DFT results

With r2SCAN, we obtain for Ga$_{5}$Ba$_{3}$Si (P$\bar{6}$m2) a volume of the conventional unit cell of 253.6 Å³, a number of atoms in the cell of 9 and a volume per atom of 28.18 Å³.
Calculations on Ag$_{2}$S$_{3}$ (Fdd2) with PBEsol yield a volume of the conventional unit cell (Z = 8) of 891.5 Å³.
With HSE06, we obtain for Nb$_{2}$LaBaO$_{3}$N$_{3}$ (P1) a volume of the conventional unit cell (Z = 2) of 274.0 Å³.
Calculations on Mn$_{3}$Ta$_{2}$Si (R$\bar{3}$m) with HSE06 (remark: doubtful) yield a volume of the conventional unit cell (hexagonal axes, 18 atoms) of 273.3 Å³ and a volume per atom of 15.18 Å³.
Calculations on Ga$_{3}$Pt$_{2}$Sc$_{3}$ (P$\bar{6}$2m) with r2SCAN yield a volume of the conventional unit cell (Z = 1) of 145.7 Å³.
With PET-MAD-S 1.6 (machine-learned potential), we obtain for SrWF6 (P312) a volume of the conventional unit cell (8 atoms) of 135.4 Å³.
With PET-OMat-S (machine-learned potential), we obtain for PdIn2 (I4/mcm) a volume of the conventional unit cell (12 atoms) of 255.6 Å³.
Calculations on scandium orthotantalate (P2$_{1}$/c) with r2SCAN yield a volume of the conventional unit cell of 142.5 Å³ and a number of formula units Z of 2.